When Sr3P in R-3m is calculated with r2SCAN+rVV10, the magnetization is 0.048 T and the spin polarization at E_F is -24 %. When K2InPuBr6 in P21/c is calculated with r2SCAN+rVV10, the magnetization is 0.17 T. When FeCo14Ni in Amm2 is calculated with r2SCAN meta-GGA, the magnetization is 1.94 T and the spin polarization at E_F is -54 %. When Rb2KPuF6 in P2_1/c is calculated with r2SCAN meta-GGA, the magnetization is 0.28 T. When C10H11Br2CuNO5S in P-1 is calculated with r2SCAN+rVV10, the magnetization is 0.035 T. When AgPuO3 in Pnma is calculated with r2SCAN meta-GGA, the magnetization is 0.50 T. We ran r2SCAN meta-GGA on MnFeGe in Pnma and found that its magnetization is 1.58 T and its spin polarization at E_F is -8 %. When Cs3Rb3MnCl8 in R-3m is calculated with r2SCAN+U+rVV10, the magnetization is 0.10 T. When CeAmSe3 in Cmcm is calculated with r2SCAN+rVV10, the magnetization is 0.59 T and the spin polarization at E_F is 100 %. When Fe3Co in Cmmm is calculated with r2SCAN meta-GGA, the magnetization is 2.50 T and the spin polarization at E_F is -39 %. In experiments on Fe3Co (phase not stated), the saturation magnetisation is 2.504 T (298 K). We ran r2SCAN meta-GGA on BaCuBe2F8 in C2/m and found that its magnetization is 0.073 T. When WFeCo2 in P4/mmm is calculated with r2SCAN meta-GGA, the magnetization is 0.49 T and the spin polarization at E_F is -66 %. When Mn2Co2NiIrAl2 in P-4m2 is calculated with r2SCAN meta-GGA, the magnetization is 1.08 T and the spin polarization at E_F is 63 %. We ran r2SCAN+rVV10 on NpSnBr5 in P2_1/m and found that its magnetization is 0.21 T. When RbCr3F9 in P6/mmm is calculated with r2SCAN+U, the magnetization is 0.63 T and the spin polarization at E_F is 100 %. We ran r2SCAN meta-GGA on Y3MnNi8 in R3m and found that its magnetization is 0.37 T and its spin polarization at E_F is -47 %. We ran r2SCAN+U on NpTi2O6 in C2/m and found that its magnetization is 0.31 T. We ran r2SCAN meta-GGA on NiMnVS4 in Imma and found that its magnetization is 0.40 T and its spin polarization at E_F is 91 %. We ran r2SCAN meta-GGA on La6FeSn2S14 in P3 and found that its magnetization is 0.083 T. We ran r2SCAN+U+rVV10 on MnPuCl5 in C2/c and found that its magnetization is 0.55 T. When W3FeB3 in Cmcm is calculated with r2SCAN meta-GGA, the magnetization is 0.25 T and the spin polarization at E_F is -18 %. We ran r2SCAN meta-GGA on CaCu2GaF8 in C2/m and found that its magnetization is 0.076 T and its spin polarization at E_F is -100 %. We ran r2SCAN meta-GGA on YCo4Si2 in P4_2/mnm and found that its magnetization is 0.69 T and its spin polarization at E_F is -31 %. We ran r2SCAN meta-GGA on Ir2FeGa in I4/mmm and found that its magnetization is 0.98 T and its spin polarization at E_F is -45 %. We ran r2SCAN+rVV10 on KEuPS4 in Pnma and found that its magnetization is 0.46 T. We ran r2SCAN+U on Mg30NiNbO32 in P4/mmm and found that its magnetization is 0.019 T. We ran r2SCAN meta-GGA on Co8Cu in I4/mmm and found that its magnetization is 1.75 T and its spin polarization at E_F is -60 %. When Cs2PaNp3O12 in P-1 is calculated with r2SCAN meta-GGA, the magnetization is 0.066 T. When Y8PtAs3Te4 in R-3m is calculated with r2SCAN+rVV10, the magnetization is 0.042 T and the spin polarization at E_F is -24 %. When BaCa2EuSb2O in I4mm is calculated with r2SCAN+rVV10, the magnetization is 0.41 T and the spin polarization at E_F is 88 %. We ran r2SCAN+U on Mn2AlO6 in P-31m and found that its magnetization is 0.72 T and its spin polarization at E_F is 100 %. We ran r2SCAN+rVV10 on NiTa4Te4 in Pbam and found that its magnetization is 0.021 T and its spin polarization at E_F is -1 %.